{"formula": "LiGeSb", "sg": "#216", "xc": "LDA", "cell volume (Z = 4) [Å³]": 235.4}
{"formula": "CdSrO2", "sg": "#62", "xc": "r2SCAN+D3(BJ)-ATM", "unit-cell volume (16 atoms) [Å³]": 239.6}
{"formula": "AlB4N5", "sg": "R3m", "xc": "PET-MAD-S 1.6 (machine-learned potential)", "volume of the unit cell (hexagonal axes, Z = 3) [Å³]": 202.8}
{"formula": "Mo5V4", "sg": "#12", "xc": "PBEsol", "volume of the unit cell [Å³]": 255.5, "number of formula units Z": 2}
{"formula": "AuPd2Te6", "sg": "#162", "xc": "PBEsol", "volume of the unit cell (Z = 1) [Å³]": 219.4}
{"formula": "Ga2TeSe", "sg": "#10", "xc": "HSE06+D3", "unit cell volume (8 atoms) [Å³]": 225.4}
{"formula": "HfGeO4", "sg": "I-4m2", "xc": "SevenNet-0+D3(BJ) (machine-learned potential)", "conventional cell volume [Å³]": 149.7, "number of formula units Z": 2}
{"formula": "Th3PoO8", "sg": "#221", "xc": "r²SCAN", "cell volume [Å³]": 172.4, "number of atoms in the cell": 12}